Calculated properties

1. Cs2Tl5SbF10 (P1): r2SCAN+rVV10 cell volume per atom 22 Å³ per atom
2. LiTlAs2O6 (P-3): r2SCAN+rVV10 K0 55 GPa
3. CaB2C2 (P4/mbm): DFT (r2SCAN) enthalpy of formation -0.4 eV atom⁻¹
4. RbHg2PBr2 (P-4m2): r2SCAN+rVV10 magnetic moment 0.0 μB per atom